Calculated properties

When P-4m2 AlGaAs2(001) [zincblende (100)] on F-43m GaAs(100), fit 2 is calculated with r2SCAN+rVV10 (remark: not checked against measurements), the ΔE_v (AlGaAs₂ relative to GaAs) is -0.26 eV and the ΔE_c (AlGaAs₂ relative to GaAs) is 0.19 eV. Experimentally, the interface of GaAs with Ga0.5Al0.5As has a valence band offset of 210 meV (in size, deduced from two-dimensional hole gas at modulation-doped heterojunction).
We ran r²SCAN on LuP₅O₁₄ (space group C2/c, #15) and found that its m*_DOS (electrons) is 0.54 m₀, its conduction-band effective DOS at 300 K is 9.8e+18 cm^-3, its CB1–CB2 separation is 0.66 eV, its effective mass of a hole (m*_h) is 7.7 m₀, its valence-band density-of-states effective mass is 5.4 m₀ and its effective density of states at the valence band edge at 300 K is 3.2e+20 cm^-3.
When Ca₆Ag₂NS (space group P2₁/c, #14) is calculated with r2SCAN+rVV10, the zz component of the S electric-field-gradient tensor in its principal axis system is -0.38 ×10²¹ V/m², the S quadrupolar asymmetry parameter η_Q is 0.33, the magnitude of the S quadrupole coupling constant is 0.646 MHz and the highest-frequency S NQR line is 0.329 MHz.
When a vacancy of O next to interstitial H in alpha-quartz SiO2 (space group P3221) is calculated with PBE0, the E_bind ((V_{O}-Hᵢ)⁺ from V_{O}⁰ + Hᵢ⁺, isolated defects minus complex) is 0.83 eV and the E_bind ((V_{O}-Hᵢ)⁻ from V_{O}⁰ + Hᵢ⁻, isolated defects minus complex) is 0.70 eV.
We ran r²SCAN on La2MgRh3Sb4 (space group P-4m2) and found that its ⟨ε_2^inter⟩ (800–2500 nm) is 22.
We ran r²SCAN on In₂AlGaP₂As₂ (space group Cmm2, #35) and found that its configurational energy (P2 ordering taken as zero) is 0.095 meV atom⁻¹.
When LaVSi₃ (space group P6₃/mmc, #194) is calculated with r²SCAN, the imaginary dielectric function ε_2 (interband only) at 0.5 eV is 16, the imaginary dielectric function ε_2 (interband only) at 0.75 eV is 13, the imaginary dielectric function ε_2 (interband only) at 1 eV is 25, the imaginary dielectric function ε_2 (interband only) at 1.25 eV is 26, the imaginary dielectric function ε_2 (interband only) at 1.5 eV is 22 and the imaginary dielectric function ε_2 (interband only) at 2 eV is 25.
We ran r²SCAN on NaCuTe (space group P4/nmm, #129) and found that its band gap E_g neglecting spin-orbit coupling (r2SCAN) is 1.23 eV.
When a N substitutional on As in Ca₄As₃ (space group Pbam, #55) (site 8i at 0.16 0.18 0.23, in the growth that favours it most) is calculated with r2SCAN+rVV10 with HSE06 band edges (remark: further charges may be stable), the ΔH_f (E_F = E_VBM + E_g/2) is 1.31 eV.
When Hf₂NiCu₃Al₂ (space group P3m1, #156) is calculated with r²SCAN (remark: metallic, and in good metals electrons carry most of the heat), the Pugh's ductility index (B/G) is 1.79, the longitudinal acoustic velocity is 5.33 km s⁻¹, the transverse wave speed c_T is 3.02 km s⁻¹, the v_m is 3.35 km s⁻¹, the Θ_D is 407 K and the glass limit of κ_lat is 1.1 W/mK.
When Ca5PtGe2 (space group I4/mcm) is calculated with r²SCAN, the interstitial electron count per f.u. is 0.03.
When barium tetrafluoroberyllate (BaBeF₄) (space group Pnma, #62) is calculated with r²SCAN, the 5p-projected electron count per Ba site in the occupied bands is 5.9, the centre of gravity of the occupied Ba 5p states with respect to the top of the valence band is -8.10 eV, the 2p-projected electron count per F site in the occupied bands is 5.7 and the centre of gravity of the occupied F 2p states with respect to the top of the valence band is -1.27 eV.
When K2NiSnO4 (space group C2) is calculated with HSE, the calculated smallest valence-to-conduction band separation at the same k-point is 3.03 eV and the calculated fundamental gap including spin–orbit effects is 2.97 eV.
We ran r2SCAN+U shifted to the HSE06 gap on Ca₂MnVO₇ (space group Cm, #8) and found that its long-wavelength refractive index is 1.96, its high-frequency dielectric constant is 3.82, its optical constant n at 589 nm is 2.02, its double refraction at long wavelengths is 0.106, its birefringence value (Δn) at λ = 589 nm is 0.114 and its Abbe number V_d is 19.
We ran r²SCAN on Sc6SiSe5 (space group C2/m) and found that its unscreened Drude plasma energy is 3.68 eV, its minimum principal-axis bare plasma energy ħω_p,min is 3.37 eV, its position of the lowest plasmon resonance is 18.25 eV, its absorptance averaged over the solar spectrum in the opaque limit is 55 %, its VLT (10 nm film) is 57 % and its spectral width of the hyperbolic regime is 0.00 eV.
When Mg2In2Se5 (space group P-3m1) is calculated with r2SCAN+rVV10, the 5s-projected electron count per In site in the occupied bands is 1.0, the centre of gravity of the occupied In 5s states with respect to the top of the valence band is -6.29 eV, the 5p-projected electron count per In site in the occupied bands is 1.6, the 4p-projected electron count per Se site in the occupied bands is 4.9 and the centre of gravity of the occupied Se 4p states with respect to the top of the valence band is -2.19 eV.
We ran r²SCAN on LaIn₂S₄ (space group Cmcm, #63) and found that its In–S nearest-neighbor distance is 2.61 Å and its La–S nearest-neighbor distance is 2.89 Å.
We ran r²SCAN on Cu₂AuAl (space group Pmmn, #59) and found that its average Bader charge of Cu is -0.14 e, its average Bader charge of Au is -1.46 e and its average Bader charge of Al is 1.75 e.
When holes in BaAgNbS₄ (space group P2₁/m, #11) is calculated with r2SCAN + spin-orbit coupling, the S at carrier concentration 1e+18 cm⁻³ and T = 600 K is 720 μV/K, the S at carrier concentration 1e+19 cm⁻³ and T = 600 K is 522 μV/K, the S at carrier concentration 1e+20 cm⁻³ and T = 600 K is 327 μV/K and the S at carrier concentration 1e+21 cm⁻³ and T = 600 K is 152 μV/K.
We ran r2SCAN+rVV10 on HgGeAsBr (space group P3m1, #156) and found that its m_h* (ab plane) is 2.4 m₀ and its hole effective mass along c is 0.21 m₀.
When Ru-99 Mossbauer data on Ti₅Ru₃ (space group P4/mmm, #123) is calculated with r²SCAN, the mean isomer shift δ with respect to metallic ruthenium is 0.05 mm/s.
We ran r²SCAN on K3La(AsO4)2 (space group P21) and found that its elastic modulus c46 is -0.4 GPa.
We ran r2SCAN+rVV10 and r2SCAN on cesium nonachlorodithallate(III) (Cs₃Tl₂Cl₉) (space group R3̄c, #167) and found that its centre wavenumber of the strongest Raman band is 274 cm^-1, its percentage contribution of the strongest mode to the total integrated Raman intensity is 50, its differential Raman cross section per unit volume of the strongest line is 990 ×10⁻⁹ per cm per sr, its total Raman scattering efficiency is 2000 ×10⁻⁹ per cm per sr and its average electronic dielectric constant is 3.24.
We ran r²SCAN on NaGaGe2O6 (space group C2/c) and found that its electron Fröhlich parameter α_e is 1.65, its electron-polaron binding energy E_b is 114 meV, its electron polaron effective mass is 0.46 m₀, its Frohlich coupling strength for holes is 5.46, its polaron binding energy E_p (holes) is 399 meV and its average longitudinal optical (LO) phonon energy is 67 meV.
When Zr2MoGe6 (space group C222) is calculated with PET-OMat-S (machine-learned potential), the volume is 17.3 Å^3/atom.
When a vanadium substitutional on Ta in Ta₂Pt₃Se₈ (space group Pbam, #55) is calculated with r2SCAN with HSE06 band edges, the (0/-) acceptor level above the valence band is 1.01 eV and the (0/-) acceptor level below the conduction band is 0.16 eV.
When CaCoF₆ (space group R3̄, #148) is calculated with r2SCAN+U, the constant-volume specific heat capacity at 298 K is 0.754 J g⁻¹ K⁻¹.
We ran r2SCAN + spin-orbit coupling on holes in beta-MgCl2 (space group P-3m1) and found that its S at carrier concentration 1e+18 cm⁻³ and T = 600 K is 696 μV/K, its S at carrier concentration 1e+19 cm⁻³ and T = 600 K is 498 μV/K, its S at carrier concentration 1e+20 cm⁻³ and T = 600 K is 302 μV/K and its S at carrier concentration 1e+21 cm⁻³ and T = 600 K is 126 μV/K.
We ran r2SCAN+rVV10 on Ta₂Ru₄CdSn (space group I4₁/amd, #141) and found that its K_0 is 250 GPa.
When Hf₄AuInC₂ (space group P6̄m2, #187) is calculated with r²SCAN, the 5d-projected electron count per Hf site in the occupied bands is 2.9, the normalized first moment of the occupied Hf 5d projected density of states about E_F is -2.89 eV, the 5d-projected electron count per Au site in the occupied bands is 9.5, the normalized first moment of the occupied Au 5d projected density of states about E_F is -4.86 eV, the 5s-projected electron count per In site in the occupied bands is 1.1 and the normalized first moment of the occupied In 5s projected density of states about E_F is -5.48 eV.
When BaPd₂ (space group P6/mmm, #191) is calculated with optB88-vdW, the electronic density of states near the Fermi level (within about 0.2 eV) is 0.250 states/eV per atom and the average v_F is 3.929 10⁵ m/s.
We ran r²SCAN on a MgZn₇Se₈(100) slab (space group F4̄3m, #216) (terminated by a half-occupied layer of Zn over 4 Se) and found that its surface relaxation Δz of the outer Zn atoms (relative to the slab center, outward positive) is -1.21 Å.